Calculated properties

TiAgCu2 (space group I4/mmm, #139), at the lattice parameters of TiRhCu2
functional: PBEsol+SOC
calculated band-gap energy: 0.00 eV

C16H38Cl2CuN6O8 (space group P-1)
functional: HSE06
calculated band-gap energy: 3.69 eV

Cs2K2ZnBi2 (space group R-3m, #166)
functional: r²SCAN
calculated band-gap energy: 0.90 eV

NiAs-type MgSe
functional: r²SCAN
calculated band-gap energy: 3.13 eV
experiment: MgSe (zinc blende, F-43m): band gap 4.05 eV (300 K)

Te2As2S (space group R-3m, #166), isolated sheet, 3L
functional: vdW-DF-cx
calculated band-gap energy: 0.69 eV

C9H11MnN9O2 (space group C2/c, #15)
functional: HSE06
calculated band-gap energy: 2.84 eV

Pr4O4(PO4)Cl (space group Pmn2_1, #31)
functional: HSE06
remark: 4f levels left out
calculated band-gap energy: 6.03 eV

ordered MgAl2.5In0.5 (space group C222, #21)
functional: r²SCAN
calculated band-gap energy: 0.00 eV

WMo2S5Te (space group Cm, #8)
functional: HISS
calculated band-gap energy: 1.47 eV

chalcopyrite CuGaS2 (space group I-42d)
functional: HSE06
calculated band-gap energy: 2.18 eV
experiment: band gap 2.43 eV

Cu4O(PO4)2 (space group Pnma)
functional: r²SCAN+U
calculated band-gap energy: 1.90 eV

Na3UI2Br6 (space group C2/m, #12)
functional: HSE06
calculated band-gap energy: 1.56 eV

Cu2HfTe2S (space group C2/m, #12)
functional: r²SCAN
calculated band-gap energy: 0.05 eV

Cu2CdSiSe4 (space group Pmn21), +1% uniaxial strain along [100]
functional: r²SCAN
calculated band-gap energy: 0.77 eV

Pd8Pt2Ga (space group C2/m, #12)
functional: r²SCAN
calculated band-gap energy: 0.00 eV

Ni5AlP (space group P4/mmm)
functional: HSE06
calculated band-gap energy: 0.00 eV

GeVO4F (space group P2_1/m, #11)
functional: r²SCAN+rVV10
calculated band-gap energy: 2.88 eV

CaMg2Te3 (space group C2/m, #12)
functional: HSE06
calculated band-gap energy: 1.78 eV

BaAgCuSe2 (space group Cmme, #67)
functional: HSE06
calculated band-gap energy: 1.85 eV

full-Heusler TiFe2Ge (space group Fm-3m), on the lattice of TiFe2Si
functional: SCAN
calculated band-gap energy: 0.66 eV

VSbO5 (space group P21/c)
functional: r²SCAN
calculated band-gap energy: 2.08 eV

K2MnCrCl6 (space group I4/m, #87)
functional: HSE06
calculated band-gap energy: 3.10 eV

ilmenite-type LiAsO3
functional: r²SCAN+U
calculated band-gap energy: 4.60 eV

RbLi2AsBr6 (space group R-3), on the lattice of RbLi2SbBr6
functional: optB88-vdW
calculated band-gap energy: 3.03 eV